First-principles data

Q: What does PBEsol give for FrPtClF5 (Cm, monoclinic)?
A: The bulk elastic modulus is 9 GPa.

Task: estimate the r2SCAN+SOC result for C14H14MnN10 (P21/c).
Answer: magnetic anisotropy constant K 0.0080 MJ/m³ and magnetic anisotropy energy (MAE) 0.020 meV per magnetic atom

Task: estimate the r2SCAN result for TbVO4 (I41/amd).
Answer: highest longitudinal-optic (LO) polar mode frequency 968 cm⁻¹

Task: estimate the r2SCAN+rVV10 result for Cs3As4P3 (R3, rhombohedral).
Answer: volumetric mass density 3.53 g/cc, energy relative to competing phases 98 meV/atom and energy of cohesion 2.94 eV per atom

Task: estimate the r2SCAN+rVV10 result for Tl3CeBi3S8 (R-3m, rhombohedral).
Answer: E_form -0.79 eV per atom

Task: estimate the r2SCAN result for Ba2H2BrCl (P4mm, tetragonal).
Answer: computed smallest direct gap 3.69 eV

Task: estimate the r2SCAN result for RbNb4Cl11 (Pmma).
Answer: mean atoms-in-molecules (AIM) charge on Rb 0.90 e, mean atoms-in-molecules (AIM) charge on Nb 1.54 e and mean atoms-in-molecules (AIM) charge on Cl -0.64 e

Q: What does r2SCAN give for Zr3Ir2PdZn2Al (Amm2, orthorhombic)?
A: The DOS at the Fermi level is 0.67 per eV per atom.

Q: What does rSCAN give for VIr2Ga (Fm-3m, cubic)?
A: The average volume per atom is 14.0 A^3/atom.

Task: estimate the r2SCAN result for V4CN (C2/m).
Answer: shear modulus 134 GPa, Young's modulus 340 GPa, Poisson's ratio (μ) 0.27, volumetric mass density 6.01 g/cc, bulk modulus 246 GPa and A^U 0.91

Q: What does r2SCAN+rVV10 give for amorphous Zr66Si15Al10Ti9 oxide (remark: a learned potential made the glass)?
A: The specific mass is 4.67 g/cc.

Q: What does r2SCAN give for NaNiH3 (Pm-3m, cubic)?
A: The E_form is -0.23 eV per atom.

Task: estimate the r2SCAN result for KAuC2 (P4/mmm, tetragonal).
Answer: average volume per atom 23.5 A^3/atom

Q: What does vdW-DF-cx give for TaP (tantalum phosphide) (I4_1md, tetragonal) (+3% biaxial strain in the (100) plane, other dimensions held)?
A: The total energy per atom referenced to zero strain is 38.75 meV/atom and the average of the two in-plane principal stresses (tension taken as positive) is 12.45 GPa.

Task: estimate the r2SCAN result for VWCr (I4mm, tetragonal).
Answer: absorption cross section per particle volume (C_abs/V) for a small sphere immersed in water, 400 to 700 nm 9.5 μm²/μm³ and absorption cross section per particle volume (C_abs/V) for a small sphere immersed in water, 700 to 1350 nm 4.1 μm²/μm³

Q: What does r2SCAN give for a (10-10)-oriented surface of MgZn2-type HfAl2 (outermost layer half a plane of Al, subsurface 2 Al and Hf2Al)?
A: The isotropic part of the surface stress tensor (positive for tension) is 2.1 N/m.